r2SCAN meta-GGA run on Sn [P63/mmc] finished: width of hyperbolic range = 0.00 eV, mean interband ε2 from 800 to 2500 nm = 75
r2SCAN meta-GGA run on YIr5Si2 [Immm] finished: width of hyperbolic range = 0.00 eV, mean interband ε2 from 800 to 2500 nm = 36